compound & symmetry & case & functional & result & expt. \\
\hline
Pb₃GeS₄ & No. 2 & - & a learned potential, harmonic, on a structure that the potential relaxed and DFT didn't & first phononic band gap edge ratio from a machine-learned interatomic potential (upper/lower, 1 when there is no gap) 1; zero-point energy from a machine-learned potential 26.6 meV/atom; S_vib (298 K, MLIP) 322.4 J/(mol K) & - \\
cesium cadmium bromide (CsCdBr3) & No. 62 & - & a learned potential, harmonic, on a structure that the potential relaxed and DFT didn't & first phononic band gap edge ratio from a machine-learned interatomic potential (upper/lower, 1 when there is no gap) 1.06; zero-point energy from a machine-learned potential 16.5 meV/atom; S_vib (298 K, MLIP) 246.5 J/(mol K) & - \\
Na₅Li₃Nb₈O₂₄ & No. 146 & - & a learned potential, harmonic, on a structure that the potential relaxed and DFT didn't & first phononic band gap edge ratio from a machine-learned interatomic potential (upper/lower, 1 when there is no gap) 1.18; zero-point energy from a machine-learned potential 66.2 meV/atom; S_vib (298 K, MLIP) 768 J/(mol K) & - \\
Sr₂Pd₂GeP & No. 187 & - & PET-MAD, harmonic (on a structure that the potential relaxed and DFT didn't) & first phononic band gap edge ratio from a machine-learned interatomic potential (upper/lower, 1 when there is no gap) 1.04; zero-point energy from a machine-learned potential 25.5 meV/atom; S_vib (298 K, MLIP) 232.8 J/(mol K); constant-volume heat capacity C_V at 298 K (MLIP, harmonic approximation) 143.4 J/(mol K) & - \\
Co7Mo9N16 & P-3m1 & - & a learned potential, harmonic, on a structure that the potential relaxed and DFT didn't & first phononic band gap edge ratio from a machine-learned interatomic potential (upper/lower, 1 when there is no gap) 1.33; zero-point energy from a machine-learned potential 73.2 meV/atom; S_vib (298 K, MLIP) 534 J/(mol K) & - \\
scandium(III) selenide (Sc2Se3) & No. 148 & - & a learned potential, harmonic, on a structure that the potential relaxed and DFT didn't & first phononic band gap edge ratio from a machine-learned interatomic potential (upper/lower, 1 when there is no gap) 1; zero-point energy from a machine-learned potential 31.8 meV/atom; S_vib (298 K, MLIP) 164.5 J/(mol K) & - \\
Sr₂Y₅As₅ & No. 139 & element: Sr & a learned potential, harmonic, on a structure that the potential relaxed and DFT didn't & first phononic band gap edge ratio from a machine-learned interatomic potential (upper/lower, 1 when there is no gap) 1; zero-point energy from a machine-learned potential 26.5 meV/atom; S_vib (298 K, MLIP) 445 J/(mol K); centroid of the Sr partial VDOS from a machine-learned force field (MLFF) 82 1/cm; single-axis rms vibrational amplitude of strontium at 298 K with a machine learning interatomic potential 0.155 Å & - \\
RbPt₂Te₃ & No. 166 & element: Rb & a learned potential, harmonic, on a structure that the potential relaxed and DFT didn't & first phononic band gap edge ratio from a machine-learned interatomic potential (upper/lower, 1 when there is no gap) 1.04; zero-point energy from a machine-learned potential 22.0 meV/atom; S_vib (298 K, MLIP) 258.6 J/(mol K); centroid of the Rb partial VDOS from a machine-learned force field (MLFF) 70 1/cm; single-axis rms vibrational amplitude of rubidium at 298 K with a machine learning interatomic potential 0.155 Å & - \\
Zr2TiMoGa2 & Immm & - & a learned potential, harmonic, on a structure that the potential relaxed and DFT didn't & first phononic band gap edge ratio from a machine-learned interatomic potential (upper/lower, 1 when there is no gap) 1; zero-point energy from a machine-learned potential 33.4 meV/atom; S_vib (298 K, MLIP) 186.0 J/(mol K) & - \\
InMo3Te3 & P63/m & element: Te & a learned potential, harmonic, on a structure that the potential relaxed and DFT didn't & first phononic band gap edge ratio from a machine-learned interatomic potential (upper/lower, 1 when there is no gap) 1.05; zero-point energy from a machine-learned potential 26.9 meV/atom; S_vib (298 K, MLIP) 272.3 J/(mol K); centroid of the Te partial VDOS from a machine-learned force field (MLFF) 110 1/cm; single-axis rms vibrational amplitude of tellurium at 298 K with a machine learning interatomic potential 0.094 Å & - \\
Re₃SiAs₆ & No. 42 & element: Si & PET-MAD, harmonic (on a structure that the potential relaxed and DFT didn't) & first phononic band gap edge ratio from a machine-learned interatomic potential (upper/lower, 1 when there is no gap) 1.03; zero-point energy from a machine-learned potential 34.3 meV/atom; S_vib (298 K, MLIP) 302 J/(mol K); constant-volume heat capacity C_V at 298 K (MLIP, harmonic approximation) 232 J/(mol K); centroid of the Si partial VDOS from a machine-learned force field (MLFF) 273 1/cm; single-axis rms vibrational amplitude of silicon at 298 K with a machine learning interatomic potential 0.072 Å & - \\
Ta₆Sn₂B & No. 189 & element: Sn & a learned potential, harmonic, on a structure that the potential relaxed and DFT didn't & first phononic band gap edge ratio from a machine-learned interatomic potential (upper/lower, 1 when there is no gap) 2.06; zero-point energy from a machine-learned potential 33.8 meV/atom; S_vib (298 K, MLIP) 300.6 J/(mol K); centroid of the Sn partial VDOS from a machine-learned force field (MLFF) 159 1/cm; single-axis rms vibrational amplitude of tin at 298 K with a machine learning interatomic potential 0.064 Å & - \\
calcium pentafluoroaluminate (CaAlF5) & No. 62 & - & a learned potential, harmonic, on a structure that the potential relaxed and DFT didn't & first phononic band gap edge ratio from a machine-learned interatomic potential (upper/lower, 1 when there is no gap) 1; zero-point energy from a machine-learned potential 61.6 meV/atom; S_vib (298 K, MLIP) 145.6 J/(mol K) & - \\
Na2GaAlSi2 & P-6m2 & - & PET-MAD, harmonic (on a structure that the potential relaxed and DFT didn't) & first phononic band gap edge ratio from a machine-learned interatomic potential (upper/lower, 1 when there is no gap) 1; zero-point energy from a machine-learned potential 37.7 meV/atom; S_vib (298 K, MLIP) 186.6 J/(mol K); constant-volume heat capacity C_V at 298 K (MLIP, harmonic approximation) 135.6 J/(mol K) & - \\
CuZn2InO4 & P-3m1 & - & a learned potential, harmonic, on a structure that the potential relaxed and DFT didn't & first phononic band gap edge ratio from a machine-learned interatomic potential (upper/lower, 1 when there is no gap) 1.21; zero-point energy from a machine-learned potential 60.9 meV/atom; S_vib (298 K, MLIP) 176.0 J/(mol K) & - \\
RbBaGdH6 & P-6 & - & PET-OMat, harmonic (on a structure that the potential relaxed and DFT didn't) & first phononic band gap edge ratio from a machine-learned interatomic potential (upper/lower, 1 when there is no gap) 3.45; zero-point energy from a machine-learned potential 104.3 meV/atom; S_vib (298 K, MLIP) 156.6 J/(mol K); constant-volume heat capacity C_V at 298 K (MLIP, harmonic approximation) 125.1 J/(mol K) & - \\
KNaPtAs₂ & No. 14 & - & PET-MAD, harmonic, on a structure that the potential relaxed and DFT didn't & first phononic band gap edge ratio from a machine-learned interatomic potential (upper/lower, 1 when there is no gap) 1; zero-point energy from a machine-learned potential 26.5 meV/atom; S_vib (298 K, MLIP) 186.5 J/(mol K) & - \\
calcium nitride (Ca3N2) & No. 216 & - & PET-MAD, harmonic (on a structure that the potential relaxed and DFT didn't) & first phononic band gap edge ratio from a machine-learned interatomic potential (upper/lower, 1 when there is no gap) 1.02; zero-point energy from a machine-learned potential 48.6 meV/atom; S_vib (298 K, MLIP) 121.5 J/(mol K); constant-volume heat capacity C_V at 298 K (MLIP, harmonic approximation) 107.5 J/(mol K) & Ca3N2 (Ia-3): standard entropy 100 J/(mol K) (298 K), heat capacity 113 J/(mol K) (single crystal, 298 K) \\
MoBeGe & No. 63 & element: Ge & PET-OMAD, harmonic (on a structure that the potential relaxed and DFT didn't) & first phononic band gap edge ratio from a machine-learned interatomic potential (upper/lower, 1 when there is no gap) 1.6; zero-point energy from a machine-learned potential 58.9 meV/atom; S_vib (298 K, MLIP) 66.0 J/(mol K); constant-volume heat capacity C_V at 298 K (MLIP, harmonic approximation) 60.3 J/(mol K); centroid of the Ge partial VDOS from a machine-learned force field (MLFF) 185 1/cm; single-axis rms vibrational amplitude of germanium at 298 K with a machine learning interatomic potential 0.065 Å & - \\
KCrPO₄ & No. 31 & - & a learned potential, harmonic, on a structure that the potential relaxed and DFT didn't & first phononic band gap edge ratio from a machine-learned interatomic potential (upper/lower, 1 when there is no gap) 1.03; zero-point energy from a machine-learned potential 81.0 meV/atom; S_vib (298 K, MLIP) 136.5 J/(mol K) & - \\
LiLaSnP₂ & No. 62 & - & PET-MAD, harmonic (on a structure that the potential relaxed and DFT didn't) & first phononic band gap edge ratio from a machine-learned interatomic potential (upper/lower, 1 when there is no gap) 1.21; zero-point energy from a machine-learned potential 36.1 meV/atom; S_vib (298 K, MLIP) 160.0 J/(mol K); constant-volume heat capacity C_V at 298 K (MLIP, harmonic approximation) 114.0 J/(mol K) & - \\
CsSrAs & No. 129 & element: Sr & PET-OMAD, harmonic (on a structure that the potential relaxed and DFT didn't) & first phononic band gap edge ratio from a machine-learned interatomic potential (upper/lower, 1 when there is no gap) 1; zero-point energy from a machine-learned potential 16.5 meV/atom; S_vib (298 K, MLIP) 151.5 J/(mol K); constant-volume heat capacity C_V at 298 K (MLIP, harmonic approximation) 73.5 J/(mol K); centroid of the Sr partial VDOS from a machine-learned force field (MLFF) 110 1/cm; single-axis rms vibrational amplitude of strontium at 298 K with a machine learning interatomic potential 0.134 Å & - \\
LaPd₂Pt₂Au & No. 65 & element: La & PET-MAD, harmonic (on a structure that the potential relaxed and DFT didn't) & first phononic band gap edge ratio from a machine-learned interatomic potential (upper/lower, 1 when there is no gap) 1; zero-point energy from a machine-learned potential 19.7 meV/atom; S_vib (298 K, MLIP) 273.0 J/(mol K); constant-volume heat capacity C_V at 298 K (MLIP, harmonic approximation) 145.8 J/(mol K); centroid of the La partial VDOS from a machine-learned force field (MLFF) 80 1/cm; single-axis rms vibrational amplitude of lanthanum at 298 K with a machine learning interatomic potential 0.108 Å & - \\
BaSnSbH & R3m & element: Ba & a learned potential, harmonic, on a structure that the potential relaxed and DFT didn't & first phononic band gap edge ratio from a machine-learned interatomic potential (upper/lower, 1 when there is no gap) 1.22; zero-point energy from a machine-learned potential 46.5 meV/atom; S_vib (298 K, MLIP) 142.4 J/(mol K); centroid of the Ba partial VDOS from a machine-learned force field (MLFF) 86 1/cm; single-axis rms vibrational amplitude of barium at 298 K with a machine learning interatomic potential 0.104 Å & - \\
KLi₄Br₅ & No. 4 & - & a learned potential, harmonic, on a structure that the potential relaxed and DFT didn't & first phononic band gap edge ratio from a machine-learned interatomic potential (upper/lower, 1 when there is no gap) 1.06; zero-point energy from a machine-learned potential 32.4 meV/atom; S_vib (298 K, MLIP) 384 J/(mol K) & - \\
Hf2V3Os & R-3m & - & PET-MAD, harmonic (on a structure that the potential relaxed and DFT didn't) & first phononic band gap edge ratio from a machine-learned interatomic potential (upper/lower, 1 when there is no gap) 1; zero-point energy from a machine-learned potential 29.3 meV/atom; S_vib (298 K, MLIP) 206.4 J/(mol K); constant-volume heat capacity C_V at 298 K (MLIP, harmonic approximation) 141.6 J/(mol K) & - \\
CsMgH₃ & No. 221 & - & a learned potential, harmonic, on a structure that the potential relaxed and DFT didn't & first phononic band gap edge ratio from a machine-learned interatomic potential (upper/lower, 1 when there is no gap) 1.74; zero-point energy from a machine-learned potential 101.5 meV/atom; S_vib (298 K, MLIP) 83.5 J/(mol K) & - \\
Ca2Ni3F12 & R-3 & - & PET-OMat, harmonic (on a structure that the potential relaxed and DFT didn't) & first phononic band gap edge ratio from a machine-learned interatomic potential (upper/lower, 1 when there is no gap) 1.14; zero-point energy from a machine-learned potential 52.4 meV/atom; S_vib (298 K, MLIP) 396 J/(mol K); constant-volume heat capacity C_V at 298 K (MLIP, harmonic approximation) 357 J/(mol K) & - \\
LiWSbO₆ & No. 102 & - & a learned potential, harmonic, on a structure that the potential relaxed and DFT didn't & first phononic band gap edge ratio from a machine-learned interatomic potential (upper/lower, 1 when there is no gap) 1.02; zero-point energy from a machine-learned potential 75.3 meV/atom; S_vib (298 K, MLIP) 153.9 J/(mol K) & - \\
ScNbRhH2 & P4/nmm & element: H & a learned potential, harmonic, on a structure that the potential relaxed and DFT didn't & first phononic band gap edge ratio from a machine-learned interatomic potential (upper/lower, 1 when there is no gap) 3.01; zero-point energy from a machine-learned potential 111.1 meV/atom; S_vib (298 K, MLIP) 91.5 J/(mol K); centroid of the H partial VDOS from a machine-learned force field (MLFF) 1209 1/cm; single-axis rms vibrational amplitude of hydrogen at 298 K with a machine learning interatomic potential 0.127 Å & - \\
LaOF & F-43m & - & PET-MAD, harmonic (on a structure that the potential relaxed and DFT didn't) & first phononic band gap edge ratio from a machine-learned interatomic potential (upper/lower, 1 when there is no gap) 1; zero-point energy from a machine-learned potential 45.4 meV/atom; S_vib (298 K, MLIP) 76.8 J/(mol K); constant-volume heat capacity C_V at 298 K (MLIP, harmonic approximation) 65.7 J/(mol K) & - \\
Zr₆RuRhCu & No. 108 & - & PET-MAD, harmonic (on a structure that the potential relaxed and DFT didn't) & first phononic band gap edge ratio from a machine-learned interatomic potential (upper/lower, 1 when there is no gap) 1; zero-point energy from a machine-learned potential 22.9 meV/atom; S_vib (298 K, MLIP) 361.8 J/(mol K); constant-volume heat capacity C_V at 298 K (MLIP, harmonic approximation) 216.9 J/(mol K) & - \\